Computed values

Nb3VO10 (space group Pm)
functional: r²SCAN+D3(BJ)
remark: doubtful: the cell and its end members may not have kept one structure
ΔE_mix vs. Pmmn V2O5 and Pmmn Nb2O5: 14.34 meV atom⁻¹